{"formula": "monoclinic CoO₁₀P₂V₂", "sg": "P2₁/c, No. 14", "case": "for T = 600 K", "xc": "r2SCAN+U", "lattice heat conductivity [W/mK]": 2.6, "phonon thermal conductivity of the isotopically pure crystal [W/mK]": 2.6, "phonon thermal conductivity for a grain size of 100 nm [W/mK]": 2.3, "lattice thermal diffusivity α_L [mm²/s]": 0.83, "volumetric heat capacity at constant volume [MJ/(m³ K)]": 3.19, "specific-heat-weighted anharmonic phonon linewidth in percent of frequency": 4.0}
{"formula": "trigonal Te₆Zr₅", "sg": "P3̄m1, No. 164", "case": "for T = 600 K", "xc": "r2SCAN+rVV10", "remark": "metallic, and in good metals electrons carry most of the heat; the lattice part leaves out scattering by electrons, so may be too high", "lattice heat conductivity [W/mK]": 0.80, "phonon thermal conductivity of the isotopically pure crystal [W/mK]": 0.80, "phonon thermal conductivity for a grain size of 100 nm [W/mK]": 0.71, "lattice thermal diffusivity α_L [mm²/s]": 0.50, "volumetric heat capacity at constant volume [MJ/(m³ K)]": 1.59, "specific-heat-weighted anharmonic phonon linewidth in percent of frequency": 5.5}